orthorhombic Co5Zr2B4 in #69 by r2SCAN → Vzz(Zr) 5.14 ×10²¹ V/m², electric field gradient asymmetry η at the zirconium nucleus 0.15, unsigned quadrupole coupling constant (QCC) of Zr 21.9 MHz, highest Zr NQR frequency 6.53 MHz, Vzz(B) 0.93 ×10²¹ V/m², electric field gradient asymmetry η at the boron nucleus 0.68
Fm-3m potassium fluoride (100) on I41/a calcium tungstate (001) by r²SCAN+rVV10 → work of separation W_sep 0.606 J m-2, minimum interfacial distance 2.32 Å, interface dipole Δ -2.02 eV
monoclinic AgB2F8 in #12 by HSE06 → calculated monolayer band gap 3.02 eV
monoclinic Pt6RuNi in #12 by r2SCAN → site-resolved magnetic moment (Ni) 1.07 μ_B, site-resolved magnetic moment (Ru) 1.61 μ_B
tetragonal MnHf2B2 in #127 by r2SCAN → magnetic moment 0.00 Bohr magnetons per atom
cubic InAlSc in #216 by PBEsol → lowest ω_opt(Γ) (< 0 if imaginary) 168.2 cm⁻¹, dimensionless electron–phonon coupling λel-ph 0.342, electron mean free path λ (300 K) 5.188 nm
MnNiZnGa in F-43m by r2SCAN → elastic shear modulus 32.4 GPa, modulus of elasticity 90.0 GPa, Poisson ratio (ν) 0.39, crystallographic density Dx 7.98 g/cm3, inverse volume compressibility 133 GPa, elastic anisotropy (universal index) 47
inverse Heusler CoFe2Si by r2SCAN → elastic shear modulus 112 GPa, modulus of elasticity 287 GPa
tetragonal Ca2Ge7O16 in #117, holes by r²SCAN + SOC (remark: The holes are so heavy that they may hop rather than move in bands, which the calculation assumes) → thermopower S with 1e+18 carriers/cm³ at room temperature 743 uV/K, thermopower S with 1e+19 carriers/cm³ at room temperature 545 uV/K, thermopower S with 1e+20 carriers/cm³ at room temperature 348 uV/K, thermopower S with 1e+21 carriers/cm³ at room temperature 157 uV/K
orthorhombic SrYO4B in #62 by r²SCAN shifted to the HSE06 gap → zero-frequency electronic refractive index 1.74, ε∞ 3.03, index of refraction at 589 nm 1.76, static electronic birefringence 0.023, 589 nm birefringence 0.024, Vd 57
PbHg4F10 in I4/m by r2SCAN → electric field gradient asymmetry η at the lead nucleus 0.00
tetragonal UCeSbN2 in #107 by r2SCAN → minimum U–N interatomic distance 2.20 Å, minimum Ce–N interatomic distance 2.34 Å, minimum U–Sb interatomic distance 3.43 Å